Computed values

CuAu-ordered CuInS2 (space group P-4m2), In on Cu's site / DD-RSH-CAM (remark: further charges may be stable) / transition level above valence band (+2/+1) 1.64 eV / transition level below conduction band (+2/+1) 0.04 eV / transition level above valence band (+1/0) 1.67 eV / transition level below conduction band (+1/0) 0.01 eV
2H-YCuO2, hydrogen in an interstitial position (H(i)) / DD-RSH-CAM / transition level above valence band (+1/0) 2.31 eV / transition level below conduction band (+1/0) 2.70 eV / transition level above valence band (0/-1) 2.97 eV / transition level below conduction band (0/-1) 2.04 eV
Mg3BiN (space group Pm-3m), O on N's site / hybrid DFT (HSE06) / transition level above valence band (+1/0) 1.26 eV / transition level below conduction band (+1/0) 0.00 eV
TaI2Cl3 (space group P-1), substitutional tungsten on the tantalum site (W(Ta)) / hybrid DFT (HSE06) / transition level above valence band (+1/0) 0.53 eV / transition level below conduction band (+1/0) 1.92 eV / transition level above valence band (0/-1) 1.96 eV / transition level below conduction band (0/-1) 0.49 eV
monoclinic HfO2 (space group P21/c), calcium-indium pair (Ca(Hf)–In(Hf)) / PBE0 (remark: the host may rearrange around Ca_Hf–In_Hf(0); the host may rearrange around Ca_Hf–In_Hf(-1)) / transition level above valence band (0/-1) 1.29 eV
AgIn(SO4)2 (space group C2/m), F on O's site, site 4i at 0.27 0 0.11 / r²SCAN with HSE06 band edges / transition level above valence band (+1/-1) 2.34 eV / transition level below conduction band (+1/-1) 1.97 eV
Ba2(BO3)Br (space group P-3m1), barium vacancy (V(Ba)), Wyckoff 2d, x = 1/3, y = 2/3, z = 0.07 / hybrid DFT (HSE06) (remark: further charges may be stable) / transition level above valence band (-1/-2) 0.87 eV / transition level below conduction band (-1/-2) 4.02 eV
YSc2In3Se6 (space group C2/m), yttrium vacancy (V(Y)) / hybrid DFT (HSE06) / transition level above valence band (0/-1) 0.00 eV / transition level below conduction band (0/-1) 0.73 eV / transition level above valence band (-1/-2) 0.00 eV / transition level below conduction band (-1/-2) 0.73 eV / transition level above valence band (-2/-3) 0.02 eV / transition level below conduction band (-2/-3) 0.71 eV
rutile (TiO2), substitutional boron on the titanium site (B(Ti)) / r²SCAN with HSE06 band edges (remark: further charges may be stable) / transition level above valence band (+3/-1) 0.75 eV / transition level below conduction band (+3/-1) 2.63 eV
chalcopyrite LiAlTe2, lithium vacancy (V(Li)) / hybrid DFT (HSE06) (remark: further charges may be stable) / transition level above valence band (+1/0) 0.00 eV / transition level below conduction band (+1/0) 3.08 eV / transition level above valence band (0/-1) 0.38 eV / transition level below conduction band (0/-1) 2.70 eV
alpha-quartz GeO2, fluorine-vacancy pair (F(O)–V(Ge)) / hybrid DFT (HSE06) (remark: a lower state of F_O–v_Ge(+2) may be missing; F_O–v_Ge(+1) can rearrange into a lower defect; F_O–v_Ge can rearrange into a lower defect) / transition level above valence band (+2/+1) 1.84 eV / transition level below conduction band (+2/+1) 3.63 eV
corundum (Al2O3), nitrogen-yttrium pair (N(O)–Y(Al)) / PBE0 / transition level above valence band (+1/0) 2.18 eV / transition level above valence band (0/-1) 3.67 eV